Simulation summary

With r2SCAN+rVV10, we obtain for ThMnPo3 in Cmcm a largest local moment of 4.41 μB, a magnetization of 0.00 T and a lowest energy among non-FM spin configurations, referenced to FM of -10 meV per magnetic atom.

With DFT-r2SCAN, we obtain for Ca3La2Ge5 in Cmcm (remark: the magnetic order is undecided) a largest local moment of 0.17 μB, a magnetization of 0.00 T, an abs(P(EF)) of 0.00 % and a lowest energy among non-FM spin configurations, referenced to FM of -3.1 meV per magnetic atom.

With DFT-r2SCAN, we obtain for Zr2NiAl3 in R-3m a largest local moment of 0.43 μB, a magnetization of 0.00 T, an abs(P(EF)) of 0.00 % and a lowest energy among non-FM spin configurations, referenced to FM of -10 meV per magnetic atom.

Calculations on Ti2VZn in P42/mmc with DFT-r2SCAN yield a largest local moment of 1.77 μB, a magnetization of 0.00 T, an abs(P(EF)) of 0.00 % and a lowest energy among non-FM spin configurations, referenced to FM of -160 meV per magnetic atom.